Calculated properties

r²SCAN predicts that Fe2IrPt in P4/mmm has an energy above hull (E_hull) of 0.0 meV per atom, a cohesive energy (E_coh) of 5.82 eV/atom, a Fermi-level density of states of 0.52 per eV per atom, a bare linear specific-heat coefficient γ_b of 4.88 mJ/(mol K²), a crystal density of 15.22 g/cm3 and a formation enthalpy with spin-orbit coupling of -0.270 eV/atom.

r²SCAN predicts that Dy(SeO3)Cl in Pnma has a phonon contribution to the entropy (T = 50 K) of 19.8 J/(mol K), a phonon contribution to the entropy (T = 100 K) of 55.8 J/(mol K), a phonon contribution to the entropy (T = 200 K) of 115.8 J/(mol K), a phonon contribution to the entropy (T = 298 K) of 160.8 J/(mol K), a phonon contribution to the entropy (T = 600 K) of 252.6 J/(mol K) and a phonon contribution to the entropy (T = 1000 K) of 325.8 J/(mol K).

r²SCAN predicts that MgTaSn in P4/nmm, No. 129 has an energy above hull (E_hull) of 49 meV per atom, a cohesive energy (E_coh) of 4.43 eV/atom, a Fermi-level density of states of 0.36 per eV per atom, a bare linear specific-heat coefficient γ_b of 2.58 mJ/(mol K²), a crystal density of 8.54 g/cm3 and a formation enthalpy with spin-orbit coupling of -0.120 eV/atom.

r²SCAN gives V5Si2As in I4/mcm, No. 140 an energy above hull (E_hull) of 45 meV per atom, a cohesive energy (E_coh) of 5.01 eV/atom, a Fermi-level density of states of 0.73 per eV per atom, a bare linear specific-heat coefficient γ_b of 13.76 mJ/(mol K²) and a crystal density of 6.07 g/cm3.

PBEsol+DMFT gives TaMo2Si6 in C222, No. 21 a linear specific heat coefficient γ of 6.093 mJ/(mol K²).

r²SCAN gives Ti3MnAl3Ge2 in P-62m, No. 189 an energy above hull (E_hull) of 121 meV per atom, a cohesive energy (E_coh) of 4.41 eV/atom, a Fermi-level density of states of 0.34 per eV per atom, a bare linear specific-heat coefficient γ_b of 7.20 mJ/(mol K²) and a crystal density of 5.07 g/cm3.

r²SCAN+DMFT at 600 K with a fixed double counting predicts that YNiAl5 in Cmcm, No. 63 (double counting: fixed, bands: r2scan, kelvin: 600) has a spectral weight on magnetic ions normalised to the total at the poorer edge of the DMFT energy gap, assigned 0 if there is no gap or a broad band sets it of 0.00 % and an electronic heat capacity coefficient by DMFT of 8.82 mJ/(mol K²).

r²SCAN predicts that a-MoWBN (atomic ratio Mo:W:B:N = 37:13:40:10) (remark: a learned potential made the glass) has a DOS(E_F) of 0.41 per eV per atom and a noninteracting Sommerfeld coefficient of 1.15 ×10⁻⁴ k_B/K per atom.